First-principles data

* carbon occupying the germanium site at the interface of GaAs grown on (001)-oriented germanium, impurity sheet density 0.78×10¹⁴ cm⁻²: DFT-r2SCAN solute segregation energy ΔE_seg referenced to a bulk-like site in Ge -0.38 eV, band offset shift (GaAs − Ge) 0.03 eV
* sulfur replacing silicon at the interface between TiSi(101) and Si(001), impurity sheet density 1.69×10¹⁴ cm⁻²: DFT-HSE06 (remark: a nearly equal site gives another shift; a lone dopant may differ; an idealized interface; the same calculation in r2SCAN failed its lab check) solute segregation energy ΔE_seg referenced to a bulk-like site in Si -1.95 eV, segregation energy from bulk TiSi -0.38 eV, relative solute energy in bulk TiSi (solute in bulk Si taken as zero) -1.57 eV, electron Schottky barrier height shift, doped minus undoped 0.00 eV
* Cl interstitial at the TiSi/Si interface with TiSi(010) ∥ Si(110), impurity sheet density 1.59×10¹⁴ cm⁻²: DFT-HSE06 (remark: another sort of site lies lower; the contact is strongly strained; this method puts another site lower; a lone dopant may differ; an idealized interface; the same calculation in r2SCAN failed its lab check) solute segregation energy ΔE_seg referenced to a bulk-like site in Si -2.19 eV, segregation energy from bulk TiSi -4.46 eV, relative solute energy in bulk TiSi (solute in bulk Si taken as zero) 2.27 eV
* interfacial Pt_Ni in NiSi2(110)/Si(110), impurity sheet density 0.8×10¹⁴ cm⁻²: DFT-r2SCAN (remark: another sort of site lies lower; an idealized interface; this method failed its lab check) segregation energy from bulk NiSi2 -0.32 eV, electron Schottky barrier height shift, doped minus undoped 0.00 eV